DFT results

Formula  Space group  Theory  Result
Al2PAs  P3m1  PET-OMat-S+D3(BJ) (machine-learned potential)  unit cell volume 257.6 Å³; number of formula units Z 3
Y3AgZn2  No. 123  PBEsol  unit cell volume 132.9 Å³; number of formula units Z 1
Au2Ag7Ga2  No. 12  PBEsol  unit cell volume 370.3 Å³; number of formula units Z 2; volume per atom 16.83 Å³
Ca2RuAu3O6  No. 12  r²SCAN  unit cell volume 360.4 Å³; number of formula units Z 2
Pb4SnS3Te2  Imm2  PET-OMat-S (machine-learned potential)  unit cell volume (20 atoms) 604.2 Å³
NaCaHgSb  F-43m  PBEsol  unit cell volume 417.7 Å³; number of atoms in the cell 16
RuO2  No. 136  LDA  unit cell volume 60.76 Å³; number of atoms in the cell 6
InGaSb2  I-42d  HSE06  unit cell volume (16 atoms) 509.5 Å³
Pb5S2SeTe2  No. 166  PBEsol  unit cell volume (hexagonal axes) 873.5 Å³; number of atoms in the cell 30
Ru3NiSi8  No. 65  LDA  unit cell volume (Z = 2) 340.3 Å³
Au2In  No. 139  PBEsol  unit cell volume 112.6 Å³; number of formula units Z 2; volume per atom 18.76 Å³
Ba2Ge5Si3O18  No. 174  r²SCAN  unit cell volume 380.0 Å³; number of atoms in the cell 28; volume per atom 13.57 Å³
RuAu3P3  No. 1  r2SCAN+rVV10  unit cell volume (Z = 8) 916.7 Å³; volume per atom 16.37 Å³
CuCdGaSe3  No. 8  HSE06  unit cell volume 291.8 Å³; number of formula units Z 2
Ca2Pd3Si  R-3m  SevenNet-0 (machine-learned potential)  unit cell volume (hexagonal axes) 334.6 Å³; number of formula units Z 3
SrZn2CdGa  I4mm  PBEsol  unit cell volume 212.5 Å³; number of formula units Z 2; volume per atom 21.25 Å³
Zn2VAsO7  No. 8  PET-OMat-S (machine-learned potential)  unit cell volume 276.2 Å³; number of atoms in the cell 22; volume per atom 12.56 Å³
ZrSe2  No. 36  rVV10  unit cell volume 317.1 Å³; number of atoms in the cell 12; volume per atom 26.43 Å³
Li2BaPt3P3  No. 187  PBEsol  unit cell volume (Z = 1) 152.0 Å³
orthorhombic PdSn  -  r²SCAN  unit cell volume (Z = 4) 155.8 Å³
β-FeB  -  PET-OMat-S (machine-learned potential)  unit cell volume (8 atoms) 63.75 Å³
W2Al  P-3m1  SevenNet-l3i5 (machine-learned potential)  unit cell volume (3 atoms) 47.29 Å³
Ca2LaBiO6  No. 148  HSE06  unit cell volume (hexagonal axes, 30 atoms) 459.5 Å³; volume per atom 15.32 Å³
MgZnSn2O6  No. 26  PBE  unit cell volume 228.7 Å³; number of atoms in the cell 20